{"compound": "CuHg2GaS4", "space_group": "I-4", "method": "r2SCAN", "unit cell volume [Å³]": 351.4, "number of atoms in the cell": 16, "volume per atom [Å³]": 21.96}
{"compound": "orthorhombic HfZr2NbTi4Si8", "space_group": "Pmm2", "method": "PBE", "unit cell volume (Z = 1) [Å³]": 256.4}
{"compound": "tetragonal BeAlBS4", "space_group": "I-4", "method": "r2SCAN", "unit cell volume [Å³]": 230.2, "number of formula units Z": 2, "volume per atom [Å³]": 16.44}
{"compound": "cubic K2LiCrF6", "space_group": "Fm-3m", "method": "r2SCAN+U", "unit cell volume (Z = 4) [Å³]": 500.8, "volume per atom [Å³]": 12.52}
{"compound": "SrPt4Si12", "space_group": "Im-3", "method": "r2SCAN", "unit cell volume (34 atoms) [Å³]": 591.3, "volume per atom [Å³]": 17.39}
{"compound": "hexagonal perovskite Ba5Ta4O15", "method": "SCAN", "unit cell volume (Z = 1) [Å³]": 342.7}
{"compound": "Mo2IrO6", "space_group": "P-3m1", "method": "LDA", "remark": "not the ground state", "unit cell volume (Z = 1) [Å³]": 86.03}
{"compound": "tetragonal FeGeMoO6", "space_group": "P42nm", "method": "r2SCAN+U", "unit cell volume [Å³]": 185.4, "number of formula units Z": 2, "volume per atom [Å³]": 10.30}
{"compound": "rhombohedral potassium metathioborate", "space_group": "R-3c", "method": "r2SCAN", "unit cell volume (hexagonal axes) [Å³]": 1791, "number of atoms in the cell": 72}
{"compound": "Zr4Mo2C3", "space_group": "P3m1", "method": "PBEsol", "unit cell volume [Å³]": 135.1, "number of atoms in the cell": 9, "volume per atom [Å³]": 15.01}
{"compound": "LiTeO3F", "space_group": "C2/m", "method": "SevenNet-l3i5+D3(BJ) (machine-learned potential)", "remark": "doubtful: it relaxed to a cell whose proportions differ from the given one's by over 8%", "unit cell volume (24 atoms) [Å³]": 341.6}
{"compound": "C15 LuRh2", "space_group": "Fd-3m", "method": "vdW-DF3-opt2", "unit cell volume [Å³]": 407.3, "number of atoms in the cell": 24}
{"compound": "cubic SrBe13", "space_group": "Fm-3c", "method": "r2SCAN", "unit cell volume (112 atoms) [Å³]": 1129, "volume per atom [Å³]": 10.08}
{"compound": "orthorhombic LaMg2Bi2", "space_group": "Cmcm", "method": "r2SCAN+rVV10", "unit cell volume [Å³]": 565.8, "number of atoms in the cell": 20}
{"compound": "gallium(III) antimonide", "method": "r2SCAN", "unit cell volume [Å³]": 230.7, "number of atoms in the cell": 8}
{"compound": "trigonal NbMoSeTe3", "space_group": "P3m1", "method": "vdW-DF-C09", "unit cell volume [Å³]": 146.0, "number of atoms in the cell": 6}